{"formula": "K3NaPt2O6", "sg": "C2/m", "xc": "DFT-r2SCAN", "mean Bader basin volume (K) [Å³]": 16.5, "mean Bader basin volume (Na) [Å³]": 7.0, "mean Bader basin volume (Pt) [Å³]": 13.7, "mean Bader basin volume (O) [Å³]": 12.4}
{"formula": "potassium strontium orthovanadate", "sg": "No. 19", "xc": "DFT-r2SCAN", "mean Bader basin volume (K) [Å³]": 18.4, "mean Bader basin volume (Sr) [Å³]": 16.8, "mean Bader basin volume (V) [Å³]": 7.3, "mean Bader basin volume (O) [Å³]": 16.3}